First-principles data

We ran r2SCAN+D3(BJ) on AsNi5Te2 in I4/mmm, No. 139 and found that its cell volume V is 255.1 Å³ and its number of formula units Z is 2. When TaNbN2 in Imm2 is calculated with MACE-MPA-0 (machine-learned potential), the cell volume V is 87.33 Å³ and the number of formula units Z is 2. When AuInPd6 in P4/mmm, No. 123 is calculated with SevenNet-0 (machine-learned potential), the cell volume V (8 atoms) is 131.0 Å³. When Al2Ga4InP7 in R3m, No. 160 is calculated with PBEsol, the cell volume V (hexagonal axes) is 879.1 Å³, the number of formula units Z is 3 and the volume per atom is 20.93 Å³. When HoNa2S4Tb in P2/m, No. 10 is calculated with r2SCAN, the cell volume V (8 atoms) is 180.6 Å³. We ran LDA on HfZrNiSi3 in Amm2 and found that its cell volume V (12 atoms) is 186.9 Å³. We ran r2SCAN on Ni3RhZr8 in P422, No. 89 and found that its cell volume V is 223.8 Å³ and its number of formula units Z is 1. We ran r2SCAN on Tl3TiOF5 in P1 and found that its cell volume V (Z = 1) is 183.0 Å³ and its volume per atom is 18.30 Å³. When W5NiIr4 in P4/m is calculated with r2SCAN, the cell volume V (10 atoms) is 145.4 Å³. When CdHg2Se3 in Cc, No. 9 is calculated with Stillinger-Weber (force field), the cell volume V (24 atoms) is 671.8 Å³. We ran PBE on O6Si2Sn in C222, No. 21 and found that its cell volume V is 296.2 Å³, its number of formula units Z is 2 and its volume per atom is 16.45 Å³. We ran r2SCAN on Sc3GaB5Al3N12 in P31m and found that its cell volume V (Z = 1) is 226.8 Å³ and its volume per atom is 9.452 Å³.